Calculated properties

CdC2O4 (space group P21/c), at 300 K
functional: r2SCAN meta-GGA
median speed (heat carriers): 2.8 km/s
median lifetime (heat carriers): 6.5 ps

CsNa2Be6(BO3)5 (space group C2), at 300 K
functional: r2SCAN meta-GGA
median speed (heat carriers): 2.1 km/s

YCuZnAs2 (space group P3m1), at 300 K
functional: r2SCAN meta-GGA
median speed (heat carriers along the worst direction): 1.8 km/s
median lifetime (heat carriers along the worst direction): 12 ps

VO(OH)2 (space group C2/c), at 300 K
functional: r²SCAN+U+rVV10
median speed (heat carriers along the best direction): 3.7 km/s
median lifetime (heat carriers along the best direction): 11 ps

Li2SrTa2O7 (space group Cmcm), at 300 K
functional: r2SCAN meta-GGA
median speed (heat carriers along the best direction): 2.4 km/s
median lifetime (heat carriers along the best direction): 3.8 ps

CaGa2S4 (space group Cccm), at 300 K
functional: r2SCAN meta-GGA
median speed (heat carriers along the best direction): 2.6 km/s
median lifetime (heat carriers along the best direction): 6.1 ps

FeV2O6 (space group C2/m), at 300 K
functional: r²SCAN+U
median speed (heat carriers along the worst direction): 1.9 km/s
median lifetime (heat carriers along the worst direction): 2.6 ps

AcOBr (space group P4/nmm), at 300 K
functional: r2SCAN meta-GGA
median speed (heat carriers along the worst direction): 0.85 km/s
median lifetime (heat carriers along the worst direction): 13 ps

InAlS3 (space group Cmc2_1), at 600 K
functional: r²SCAN+rVV10
median speed (heat carriers along the worst direction): 1.7 km/s
median lifetime (heat carriers along the worst direction): 38 ps

Ni2W(CN)8 (space group I4/mcm), at 300 K
functional: r2SCAN meta-GGA
median speed (heat carriers): 3.0 km/s

calcium ferrite-type SrSc2O4, at 300 K
functional: r2SCAN meta-GGA
median speed (heat carriers along the worst direction): 3.3 km/s
median lifetime (heat carriers along the worst direction): 15 ps

Mg2(PO4)(OH) (space group Pnma), at 300 K
functional: r2SCAN meta-GGA
median speed (heat carriers): 4.0 km/s
median lifetime (heat carriers): 6.7 ps

gamma-GaSe (space group R3m), at 300 K
functional: r²SCAN+rVV10
median speed (heat carriers along the worst direction): 1.3 km/s
median lifetime (heat carriers along the worst direction): 86 ps

Al2Te5 (space group C2/m), at 600 K
functional: r²SCAN+rVV10
median speed (heat carriers along the best direction): 1.4 km/s
median lifetime (heat carriers along the best direction): 6.2 ps

UO2Cl2 (space group Pnma), at 300 K
functional: r2SCAN meta-GGA
median speed (heat carriers along the best direction): 1.6 km/s

AgH3C5O3S (space group P-1), at 300 K
functional: r2SCAN meta-GGA
median speed (heat carriers along the worst direction): 1.0 km/s
median lifetime (heat carriers along the worst direction): 8.3 ps